{"compound": "Ba2SnOF6", "space_group": "Cc", "method": "r2SCAN meta-GGA", "elastic constant (C44) [GPa]": 30.7, "elastic constant (C55) [GPa]": 31.6, "elastic constant (C66) [GPa]": 30.1, "elastic constant (C15) [GPa]": -16.0, "elastic constant (C25) [GPa]": 6.4, "elastic constant (C35) [GPa]": -17.1}
{"compound": "NiCu7", "space_group": "Fm-3m", "method": "r2SCAN meta-GGA", "elastic constant (C11) [GPa]": 213, "elastic constant (C12) [GPa]": 151, "elastic constant (C44) [GPa]": 100}
{"compound": "ZnS2O7", "space_group": "P-1", "method": "r2SCAN meta-GGA", "elastic constant (C44) [GPa]": 22.4, "elastic constant (C55) [GPa]": 28.2, "elastic constant (C66) [GPa]": 19.3, "elastic constant (C14) [GPa]": -2.7, "elastic constant (C15) [GPa]": -2.6, "elastic constant (C16) [GPa]": -16.1}
{"compound": "Ca4Sb2N", "space_group": "I4/mmm", "method": "r2SCAN+rVV10", "elastic constant (C11) [GPa]": 103, "elastic constant (C12) [GPa]": 25.2, "elastic constant (C13) [GPa]": 28.3, "elastic constant (C33) [GPa]": 102, "elastic constant (C44) [GPa]": 17.5, "elastic constant (C66) [GPa]": 38.6}
{"compound": "YWO4", "space_group": "Cmmm", "method": "r2SCAN+U", "elastic constant (C44) [GPa]": 41.3, "elastic constant (C55) [GPa]": 145, "elastic constant (C66) [GPa]": 32.1}
{"compound": "MoIrPt", "space_group": "Imm2", "method": "r2SCAN meta-GGA", "elastic constant (C44) [GPa]": 221, "elastic constant (C55) [GPa]": 112, "elastic constant (C66) [GPa]": 212}
{"compound": "BaTb2NiO5", "space_group": "Immm", "method": "r2SCAN+U", "elastic constant (C11) [GPa]": 290, "elastic constant (C12) [GPa]": 57.1, "elastic constant (C13) [GPa]": 114, "elastic constant (C22) [GPa]": 278, "elastic constant (C23) [GPa]": 73.4, "elastic constant (C33) [GPa]": 255}
{"compound": "GaAlS3", "space_group": "Cc", "method": "r2SCAN meta-GGA", "elastic constant (C44) [GPa]": 27.5, "elastic constant (C55) [GPa]": 26.8, "elastic constant (C66) [GPa]": 23.2, "elastic constant (C15) [GPa]": -4.9, "elastic constant (C25) [GPa]": -0.9, "elastic constant (C35) [GPa]": -7.4}
{"compound": "CrTiO4", "space_group": "P21/c", "method": "r2SCAN+U", "elastic constant (C11) [GPa]": 361, "elastic constant (C12) [GPa]": 206, "elastic constant (C13) [GPa]": 160, "elastic constant (C22) [GPa]": 313, "elastic constant (C23) [GPa]": 183, "elastic constant (C33) [GPa]": 422}
{"compound": "Er2CuB4O10", "space_group": "P2_1/c", "method": "r2SCAN meta-GGA", "elastic constant (C11) [GPa]": 356, "elastic constant (C12) [GPa]": 119, "elastic constant (C13) [GPa]": 121, "elastic constant (C22) [GPa]": 349, "elastic constant (C23) [GPa]": 132, "elastic constant (C33) [GPa]": 443}
{"compound": "C5H8NO4Tl", "space_group": "P2_1", "method": "r2SCAN+rVV10", "elastic constant (C44) [GPa]": 6.0, "elastic constant (C55) [GPa]": 5.8, "elastic constant (C66) [GPa]": 12.4, "elastic constant (C15) [GPa]": 3.6, "elastic constant (C25) [GPa]": -0.1, "elastic constant (C35) [GPa]": 5.5}
{"compound": "Rh4InSb3", "space_group": "Pm", "method": "r2SCAN meta-GGA", "elastic constant (C11) [GPa]": 243, "elastic constant (C12) [GPa]": 123, "elastic constant (C13) [GPa]": 115, "elastic constant (C22) [GPa]": 205, "elastic constant (C23) [GPa]": 98.3, "elastic constant (C33) [GPa]": 168}